- ZrCo6P4 (P-6m2), -1.2% biaxial strain in the (10-10) plane: PBEsol+DMFT γ 23.95 mJ/(mol K²)
- bulk Pd3Bi: r²SCAN relative volume of formation -15.3 %, enthalpy of formation -96.4 kJ/mol, E_hull (compound itself excluded from the hull) -6.4 kJ/mol, tensile modulus 84.2 GPa, bulk modulus (K) 138 GPa, shear modulus G 30 GPa
- C40 TaSi2 (P6422): Eliashberg theory (on r2SCAN's linear response, with PBEsol's spin-orbit correction) Sommerfeld coefficient γ (r2SCAN, SOC-corrected where applicable) 3.15 mJ/(mol K²), anisotropic Eliashberg Tc with the r2SCAN functional (incl. SOC correction, if any) 0.5 K, λe-ph 0.40, r2SCAN superconducting transition temperature from isotropic Eliashberg theory including any spin-orbit correction 0.4 K, clean-limit London penetration depth (r2SCAN, with any spin-orbit correction) 64 nm, ξ_clean (r²SCAN, incl. spin-orbit coupling correction, if any) 1079 nm [experiment: Sommerfeld coefficient = 3.21 mJ/(mol K²) (low-temperature specific heat)]
- rhombohedral AgPd2IrO6 (R3): PBEsol+DMFT γ 16.84 mJ/(mol K²)
- ThCr2Si2-type Co2LaSi2 (I4/mmm): r²SCAN vibrational entropy S_vib at T = 50 K 9.5 J/(mol K), vibrational entropy S_vib at T = 100 K 37.5 J/(mol K), vibrational entropy S_vib at T = 200 K 93.0 J/(mol K), vibrational entropy S_vib at T = 298 K 135.0 J/(mol K), vibrational entropy S_vib at T = 600 K 217.0 J/(mol K), vibrational entropy S_vib at T = 1000 K 279.5 J/(mol K)
- CaCo4B (P6/mmm): r²SCAN E_hull 118 meV/atom, E_coh per atom 4.57 eV per atom, N(EF) 1.06 per eV per atom, bare electronic specific heat coefficient γ 15.00 mJ/(mol K²), crystallographic density Dx 6.30 g/cm3
- a-HfO2–Al2O3–ZrO2 (83.2 mol% HfO2, 8.1 mol% Al2O3, 8.6 mol% ZrO2): r2SCAN+rVV10 (remark: a learned potential made the glass) phonon entropy Sph (T = 300 K) 2.32 k_B per atom, zero point energy EZP 70.5 meV/atom
- monoclinic NbTaPtTe6 (Cm): PBEsol+DMFT γ 5.121 mJ/(mol K²)
- tetragonal Pd6MnGe (P4/mmm): r²SCAN E_hull 56 meV/atom, E_coh per atom 4.31 eV per atom, N(EF) 0.66 per eV per atom, bare electronic specific heat coefficient γ 12.40 mJ/(mol K²), crystallographic density Dx 10.73 g/cm3
- Hf3Mn2Ni (P4/mmm): r²SCAN E_hull 112 meV/atom, E_coh per atom 5.18 eV per atom, N(EF) 0.49 per eV per atom, bare electronic specific heat coefficient γ 6.90 mJ/(mol K²), crystallographic density Dx 12.49 g/cm3, formation energy per atom including spin-orbit coupling -0.161 eV per atom
- cubic AlW (Fd-3m): r²SCAN lowest optical phonon frequency at Γ (imaginary shown as negative) 157.4 1/cm, directionally averaged linear coefficient of thermal expansion (CTE) at 300 K 6.976 ppm/K, macroscopic Grüneisen parameter at 300 K 1.818, isobaric heat capacity at 300 K 45.60 J/(mol K), entropy (298.15 K) 54.88 J/(mol K)
- a-Ta2O5–Bi2O3 (71 mol% Ta2O5, 29 mol% Bi2O3): r2SCAN+rVV10 (remark: a learned potential made the glass) phonon entropy Sph (T = 300 K) 2.68 k_B per atom, zero point energy EZP 66.6 meV/atom